DFT results

formula, symmetry, functional, result
Li2MgSnBr6, R3, r2SCAN+rVV10, number of 5s electrons per tin atom in filled states 2.0; barycentre of the filled part of the Sn 5s band referenced to the valence band edge Ev -4.76 eV; number of 5p electrons per tin atom in filled states 1.4; number of 4p electrons per bromine atom in filled states 5.6; barycentre of the filled part of the Br 4p band referenced to the valence band edge Ev -2.23 eV
In2Sb2O5Cl2, P-1, r2SCAN+rVV10, number of 5p electrons per antimony atom in filled states 1.6; barycentre of the filled part of the Sb 5p band referenced to the valence band edge Ev -3.07 eV; number of 2p electrons per oxygen atom in filled states 5.0; barycentre of the filled part of the O 2p band referenced to the valence band edge Ev -2.69 eV; number of 3p electrons per chlorine atom in filled states 5.4; barycentre of the filled part of the Cl 3p band referenced to the valence band edge Ev -1.98 eV
Bi₂Pd₄Ba₃As₂, "P3̄m1, no. 164", r2SCAN+rVV10, number of 6p electrons per bismuth atom in filled states 3.6; centroid of the occupied Bi 6p PDOS (EF = 0) -2.86 eV; number of 4s electrons per arsenic atom in filled states 1.7; centroid of the occupied As 4s PDOS (EF = 0) -10.36 eV; number of 4p electrons per arsenic atom in filled states 4.3; centroid of the occupied As 4p PDOS (EF = 0) -2.31 eV
Al₃ReCe₂, "P6₃/mmc, no. 194", DFT (r2SCAN), number of 3p electrons per aluminum atom in filled states 2.1; centroid of the occupied Al 3p PDOS (EF = 0) -2.77 eV
Pd₂Fe, "I4/mmm, no. 139", DFT (r2SCAN), number of 3d electrons per iron atom in filled states 6.4; centroid of the occupied Fe 3d PDOS (EF = 0) -3.95 eV; number of 4d electrons per palladium atom in filled states 9.4; centroid of the occupied Pd 4d PDOS (EF = 0) -3.10 eV
Sr₄SiP₄, "P4̄3n, no. 218", r2SCAN+rVV10, number of 3p electrons per silicon atom in filled states 2.5; number of 3p electrons per phosphorus atom in filled states 4.6; barycentre of the filled part of the P 3p band referenced to the valence band edge Ev -1.38 eV
PdAsO₄, "C2/c, no. 15", DFT (r2SCAN), number of 4d electrons per palladium atom in filled states 8.1; barycentre of the filled part of the Pd 4d band referenced to the valence band edge Ev -2.46 eV; number of 4s electrons per arsenic atom in filled states 0.6; barycentre of the filled part of the As 4s band referenced to the valence band edge Ev -9.15 eV; number of 4p electrons per arsenic atom in filled states 1.2; barycentre of the filled part of the As 4p band referenced to the valence band edge Ev -5.28 eV
Al₂GaCuSc₄, "R3̄m, no. 166", DFT (r2SCAN), number of 3d electrons per scandium atom in filled states 1.9; centroid of the occupied Sc 3d PDOS (EF = 0) -1.80 eV; number of 3d electrons per copper atom in filled states 9.7; centroid of the occupied Cu 3d PDOS (EF = 0) -3.08 eV; number of 4s electrons per gallium atom in filled states 1.2; centroid of the occupied Ga 4s PDOS (EF = 0) -6.75 eV